GGA-PBEsol gives HfCd (space group P4/nmm) a unit-cell volume (Z = 2) of 82.69 Å³.

DFT-LDA predicts that CdZnTe2 (space group P3m1) has a volume of the unit cell of 118.2 Å³, a number of formula units Z of 1 and a volume per atom of 29.55 Å³.

GGA-PBEsol gives La3Au3Bi4 (space group I-43d) a unit cell volume (Z = 4) of 1079 Å³ and a volume per atom of 26.98 Å³.

r²SCAN gives perovskite gadolinium scandate a conventional cell volume of 250.3 Å³ and a number of atoms in the cell of 20.

r²SCAN predicts that Ba2ZrSnO6 (space group Fm-3m) has a volume of the unit cell of 578.4 Å³ and a number of formula units Z of 4.

HSE predicts that bismuth niobate (BiNbO4) (space group Cmc2_1) has a cell volume V of 335.3 Å³ and a number of formula units Z of 4.

r²SCAN predicts that NaLiNb2O6 (space group P-31c) has a cell volume of 242.8 Å³ and a number of atoms in the cell of 20.

MACE-MPA-0 (machine-learned potential) gives Dy6Al2O (space group Fm-3m) a cell volume (Z = 4) of 888.9 Å³.

SevenNet-l3i5 (machine-learned potential) gives TiTaRu2 (space group Fm-3m) a unit-cell volume (Z = 4) of 246.2 Å³ and a volume per atom of 15.39 Å³.

r²SCAN predicts that Pd3Pt2Al (space group Cmmm) has a volume of the unit cell of 176.4 Å³, a number of atoms in the cell of 12 and a volume per atom of 14.70 Å³.

r²SCAN predicts that Hf4Fe4Cu2Rh2AlIn3 (space group Fmm2) (remark: not the ground state) has a cell volume of 1009 Å³, a number of atoms in the cell of 64 and a volume per atom of 15.77 Å³.

BEEF-vdW predicts that Ru3InSiGe (space group I4/mmm) has a volume of the conventional unit cell of 351.0 Å³, a number of formula units Z of 4 and a volume per atom of 14.62 Å³.